Calculated properties

[r²SCAN] CuBi in Pmma: solar absorption efficiency of a flat surface = 38 %, ωp,mid/ωp,max (principal values) = 0.87
[r²SCAN] Th3CO in P3m1: solar absorption efficiency of a flat surface = 40 %, localised surface plasmon Q factor (−ε1/ε2) for 450 nm light = 0.23, reflectivity R(λ = 450 nm) = 46 %, variation of reflectance R with polarisation at 450 nm = 7 points
[r2SCAN+rVV10] TiTa2S6 in P-31m: solar absorption efficiency of a flat surface = 60 %, localised surface plasmon Q factor (−ε1/ε2) for 633 nm light = 0.00, reflectivity R(λ = 633 nm) = 40 %
[r²SCAN] Cr5B3 in I4/mcm: solar absorption efficiency of a flat surface = 37 %, localised surface plasmon Q factor (−ε1/ε2) for 633 nm light = 0.00, reflectivity R(λ = 633 nm) = 52 %, luminous transmittance in daylight (10 nm film) = 22 %, variation of reflectance R with polarisation at 633 nm = 1 points, ωp,mid/ωp,max (principal values) = 0.90
[r2SCAN+rVV10] Li5Sb4 in I4/mmm: solar absorption efficiency of a flat surface = 27 %, localised surface plasmon Q factor (−ε1/ε2) for 555 nm light = 5.22, reflectivity R(λ = 555 nm) = 70 %, variation of reflectance R with polarisation at 555 nm = 74 points
[r²SCAN] Ni6SiTe2 in I4mm: solar absorption efficiency of a flat surface = 39 %, localised surface plasmon Q factor (−ε1/ε2) for 633 nm light = 0.50, reflectivity R(λ = 633 nm) = 62 %, luminous transmittance in daylight (10 nm film) = 33 %, variation of reflectance R with polarisation at 633 nm = 2 points